Simulation summary

When BiInO12Ta2Y2 (#13) is calculated with GGA-PBEsol, the volume per atom is 12.4 Å3/atom.
We ran HSE on caesium hexafluorobromate (#166) and found that its theoretical band gap is 5.42 eV.
When FMn2O3 (#38) is calculated with r²SCAN+U, the pressure coefficient of the band gap dE_g/dP is -83.0 meV/GPa, the theoretical bandgap volume deformation potential αV is 9.45 eV, the volume dependence of the magnetic moment, ∂ln m/∂ln V is 0.05 and the K is 114 GPa.
When Zn2VN3 (Cmc21) (temperature: 300, grain: 20, mass of: V, mass: 180.9) is calculated with Boltzmann equation in r²SCAN, with V's mass set to 180.9, the κl,avg (300 K, BTE, r2SCAN, mass of one element modified) is 38.92 W/m·K, the lattice thermal conductivity along the most conductive direction at room temperature (BTE, r2SCAN, atomic mass of one element changed) is 40.80 W/m·K, the minimum over directions of the lattice thermal conductivity κl at room temperature from r2SCAN Boltzmann transport with mass substitution on one element is 37.72 W/m·K, the lattice thermal conductivity anisotropy κ_max/κ_min at room temperature with one element's mass changed (BTE, r2SCAN) is 1.08, the κ_lat (avg., isotopically pure, 300 K, r2SCAN-BTE, mass of one element modified) is 41.99 W/m·K and the mean fractional linewidth ⟨Γ/ω⟩ at room temperature from the phonon BTE (r2SCAN, one element assigned a different mass) is 0.64 %.
When Co2PdPt (#156) (at the lattice parameters of FeCo2Pd) is calculated with GGA-PBEsol (remark: doubtful), the magnetocrystalline anisotropy energy E_MCA (positive favors an easy axis) is 0.183 meV per atom and the E_MCA/V (easy axis positive) is 2.468 MJ/m³.
When C26H12N4S2 (P-1) is calculated with r²SCAN+rVV10, the enthalpy of formation is 0.17 eV per atom.
We ran r²SCAN with HSE06 band edges on Sn on Zn's site in kesterite Cu2ZnSnSe4 (I-4) (in the growth that favours it most) (remark: further charges may be stable) and found that its formation energy in the +2 charge state with the Fermi level at the valence band maximum is 0.04 eV and its formation energy in the +1 charge state with the Fermi level at the valence band maximum is 0.56 eV.
When InAl3As4 (P1) is calculated with HSE, the theoretical band gap is 1.96 eV.
We ran r²SCAN + spin-orbit coupling on electrons in HfS2 (R-3m) (remark: The undoped crystal's own electrons and holes change the coefficient by 10 μV/K or more up to 10¹⁸ per cm³ at 900 K, and the second set's often at heavier doping and lower temperature too. Those values hang on the gap, and on giving electrons and holes the same relaxation time. r2SCAN usually makes a gap too narrow. HSE06 gives these bands a gap of 1.75 eV) and found that its Seebeck coefficient S at room temperature and doping concentration 1e+18 cm⁻³ is -546 uV/K, its Seebeck coefficient S at room temperature and doping concentration 1e+19 cm⁻³ is -349 uV/K, its Seebeck coefficient S at room temperature and doping concentration 1e+20 cm⁻³ is -165 uV/K and its Seebeck coefficient S at room temperature and doping concentration 1e+21 cm⁻³ is -47 uV/K.
We ran HSE06 + spin-orbit coupling on electrons in MgSeTeZn (#160) and found that its max. power factor/τ (T = 300 K) is 3.9 ×10¹⁰ W/(m K² s), its max. power factor/τ (T = 600 K) is 14 ×10¹⁰ W/(m K² s) and its max. power factor/τ (T = 900 K) is 32 ×10¹⁰ W/(m K² s).
We ran r²SCAN+rVV10 on AcBr6CsIn2 (#146) and found that its nearest-neighbour Ac–Br distance is 3.03 Å, its nearest-neighbour In–Br distance is 3.09 Å and its nearest-neighbour Cs–Br distance is 3.47 Å.
We ran HISS on a neutral Pt-on-Hf antisite defect (site 1 of 2) in a sheet of Hf3PtS8 (36 atoms/cell) and found that its E_vac − E_CBM is 4.76 eV.
We ran r²SCAN on D0a Ni3Ta and found that its max. phonon frequency is 287 1/cm, its average phonon frequency is 188 1/cm, its Debye temperature θD from the average phonon frequency is 360 K, its largest phonon band gap is 0 1/cm, its ZPE is 34.9 meV per atom and its cv at 298 K is 0.260 kJ/(kg K).
We ran r²SCAN+U+rVV10 on MnHfF6 (C2/m) and found that its in-plane hole mass is 1.4 m_0, its effective hole mass for density of states calculations is 5.1 m_0, its VB effective density of states at room temperature is 2.9e+20 cm⁻³, its VB1–VB2 splitting in the spin channel of the VBM is 0.31 eV and its splitting between the highest spin-up and highest spin-down valence states is 2.78 eV.
We ran r²SCAN+rVV10 on Cl2Ga2I6Pt (#12) and found that its number of electrons in occupied 5d states per Pt atom is 8.9, its occupied Pt 5d band centre relative to the VBM is -1.88 eV, its number of electrons in occupied 4s states per Ga atom is 1.0, its occupied Ga 4s band centre relative to the VBM is -7.31 eV, its number of electrons in occupied 4p states per Ga atom is 1.7 and its number of electrons in occupied 5p states per I atom is 5.1.
We ran PBEsol+DMFT on CoGaRuZr (#216) and found that its largest persistent d-electron local moment in the paramagnet is 0.054 μB, its maximum instantaneous local moment of a d shell is 1.433 μB and its quasiparticle mass renormalisation is 1.270.
When Co2Cu2NiPt (#123) (-0.5% isotropic strain within the (001) plane) is calculated with SevenNet-l3i5 (machine-learned potential), the lowest optical phonon frequency at Γ (imaginary shown as negative) is 75.28 1/cm.
When CdCl2H2 (#12) is calculated with r²SCAN+rVV10, the main component Vzz of the EFG tensor at Cl is -2.84 ×10²¹ V/m², the EFG asymmetry parameter η at the Cl site is 0.01, the absolute value of the nuclear quadrupole coupling constant of chlorine is 5.61 MHz and the highest nuclear quadrupole resonance frequency of chlorine is 2.81 MHz.
We ran r²SCAN with HSE06 band edges on a Te substitutional on Sb in AgNiS3Sb (#19) (in the growth limit that most favours this defect) and found that its defect formation enthalpy with the Fermi energy at midgap is 1.32 eV.
We ran r²SCAN+rVV10 on C20H18O (#2) and found that its volume per atom is 8.6 Å3/atom.
We ran r²SCAN on LaAg2GaAl (P4/nmm) and found that its volume per atom is 21.3 Å3/atom.
We ran r²SCAN+rVV10 on GeAsP (P1) and found that its E_above_hull is 108 meV per atom, its cohesive energy is 3.49 eV per atom and its mass density is 4.41 g/cm3.
We ran PBE0 on a vacancy of Sc next to interstitial H in cubic Sc2O3 (Ia-3) (remark: the host may rearrange around v_Sc–H_i(+2); the host may rearrange around v_Sc–H_i(+1)) and found that its (2+/+) CTL above the VBM is 1.02 eV.
When GdMg3 (#225) is calculated with r²SCAN, the shear modulus G is 29.1 GPa, the Young's modulus E is 70.6 GPa, the Poisson coefficient is 0.22, the mass density is 3.88 g/cm3, the K is 41.4 GPa and the universal anisotropy index (5G_V/GR + KV/KR − 6) is 1.5.